First-principles data

* Rb2K2Ag2AsP [Pm]: PBEsol volume of the conventional unit cell 237.2 Å³, number of formula units Z 1, volume per atom 29.65 Å³
* ErYAgCd [F-43m]: PBEsol volume of the conventional unit cell (16 atoms) 384.7 Å³, volume per atom 24.04 Å³
* NaCo2O3(OH) [P21/m]: r²SCAN volume of the conventional unit cell 135.7 Å³, number of formula units Z 2
* K4ZnAs2 [C2221]: PBEsol volume of the conventional unit cell 913.1 Å³, number of atoms in the cell 28
* wurtzite ZnO [P63mc]: PBEsol volume of the conventional unit cell (4 atoms) 47.23 Å³
* Na4BrF3 [Pm-3m]: PET-OMAD-S (machine-learned potential) volume of the conventional unit cell 137.5 Å³, number of formula units Z 1
* Ta3Mo3N4 [P4mm]: MACE-MPA-0 (machine-learned potential) volume of the conventional unit cell 118.2 Å³, number of formula units Z 1
* Mg2Pt4B [Cmmm]: PET-OMAD-S (machine-learned potential) volume of the conventional unit cell (Z = 2) 206.3 Å³
* Ba3SiI2 [Fddd]: r2SCAN+rVV10 volume of the conventional unit cell (Z = 16) 4163 Å³
* sphalerite ZnSe: r²SCAN volume of the conventional unit cell (8 atoms) 181.9 Å³, volume per atom 22.74 Å³
* AlGa3O6 [R3]: SevenNet-0 (machine-learned potential) volume of the conventional unit cell (hexagonal axes, 30 atoms) 291.9 Å³
* MgNi2Ga [Fm-3m]: PET-OMat-S (machine-learned potential) volume of the conventional unit cell 206.5 Å³, number of formula units Z 4, volume per atom 12.91 Å³
* tetragonal rutile VO2: PBE volume of the conventional unit cell (Z = 2) 59.31 Å³, volume per atom 9.885 Å³
* Na3TaS2Se2 [Fmm2]: PET-OMAD-S (machine-learned potential) volume of the conventional unit cell (Z = 4) 766.5 Å³
* Tl2Cd3Te4 [I-42d]: r2SCAN+rVV10 volume of the conventional unit cell 1169 Å³, number of formula units Z 4
* NbPS [Immm]: PBEsol volume of the conventional unit cell (Z = 4) 189.2 Å³